First-principles data

r2SCAN+rVV10 predicts that SrLaAgTeS2 (space group Cmcm) has an energy above hull of 128 meV/atom, a cohesive energy of 4.72 eV/atom, a density of 5.07 g/cm³ and a formation energy with spin-orbit coupling of -1.714 eV/atom.

r2SCAN+rVV10 predicts that P-3m1 PtSe2(0001) on P21/c As2S3(010) has a shortest distance across of 3.23 Å and an interface dipole of 0.03 eV.

r2SCAN+rVV10 gives the Ba-Co-Ir compound Ba2CoIr (space group R3m, No. 160) a calculated band gap with spin-orbit coupling of 0.00 eV.

DFT-r2SCAN predicts that GdRh3B2 (space group P6/mmm) has a width of hyperbolic range of 0.00 eV and a mean interband ε2 from 800 to 2500 nm of 28.

r2SCAN shifted to the HSE06 gap gives Ag10Ge4O13 (space group P-1, No. 2) a refractive index at long wavelengths of 2.22, an electronic permittivity of 4.91, a refractive index at 589 nm of 2.39, a birefringence at long wavelengths of 0.037, a birefringence at 589 nm of 0.044 and an onset of direct absorption at 1 per μm of 1.63 eV.

DFT-r2SCAN predicts that the (110) surface plane of titanium vanadium carbide (Ti3VC2) (space group Imma, No. 74) (C termination above Ti) has a work function of 4.50 eV.

r2SCAN+rVV10 gives Ga2ZrI4Br2 (space group C2/m, No. 12) a field gradient Vzz (Br) of 14.7 ×10²¹ V/m², a field gradient's asymmetry (Br) of 0.07, a quadrupole coupling size (Br) of 110 MHz and a highest NQR line (Br) of 54.8 MHz.

r2SCAN+rVV10 predicts that rubidium lanthanum uranium selenide (Rb4La3USe8) (space group R-3m, No. 166) has a net moment of 0.00 μB/atom.

r2SCAN + SOC predicts that n-type carriers in Al3O3(PO4) (space group R3m, No. 160) has a Seebeck coefficient at 600 K (doping 1e+18 per cm³) of -477 μV/K, a Seebeck coefficient at 600 K (doping 1e+19 per cm³) of -282 μV/K and a Seebeck coefficient at 600 K (doping 1e+20 per cm³) of -112 μV/K.

DFT-r2SCAN gives calcium nitride (CaN) (space group C2/m, No. 12) (temperature: 600 K) a lattice thermal conductivity of 3.3 W/(m K), an isotopically pure lattice thermal conductivity of 3.3 W/(m K), a lattice thermal conductivity in 100 nm grains of 2.8 W/(m K), a lattice thermal diffusivity of 1.5 mm²/s and an isochoric heat capacity of 2.21 MJ/(m³ K).

DFT-r2SCAN gives lithium gadolinium chloride (LiGdCl4) (space group I4_1/a, No. 88) a bulk modulus of 42 GPa.

HSE06 + SOC gives scandium telluride (Sc2Te3) (space group P2_1/m, No. 11) a undoped conductivity over relaxation time (third, 300 K) of 2.9e-05 ×10¹⁸ per Ω m s, a undoped conductivity over relaxation time (third, 600 K) of 0.023 ×10¹⁸ per Ω m s and a undoped conductivity over relaxation time (third, 900 K) of 0.26 ×10¹⁸ per Ω m s.

HSE06+BSE gives hafnium tungsten oxide (HfW2O8) (space group P-3m1, No. 164) (biaxially strained by -1% in the (0001) plane) a binding energy of the lowest direct exciton of 1.324 eV, an energy of the lowest bright exciton of 3.934 eV and a refractive index at 589 nm with excitons of 2.022.

r2SCAN+rVV10 gives a tetragonal AgYTe2 (101)/cubic InP (111)B stack, fit 2 a work of separation of 0.946 J/m², a shortest distance across of 2.49 Å and an interface dipole of -0.771 eV.

DFT-HSE06 predicts that CaEu2OsO6 (space group P21/c) has a calculated band gap of 0.16 eV.

DFT-PBEsol predicts that the Ag-Cd-Ga compound AgCd2Ga (space group R3m, No. 160) has a lowest optical phonon at the zone centre (negative if imaginary) of 47.00 cm⁻¹.